r²SCAN+rVV10 predicts that triclinic C₂₈H₃₀N₄O₁₄S₂ [#2] has an EFG Vzz (S) of -1.07 ×10²¹ V/m², an EFG asymmetry (S) of 0.25, a S quadrupolar coupling magnitude of 1.79 MHz and a highest-frequency S NQR line of 0.905 MHz.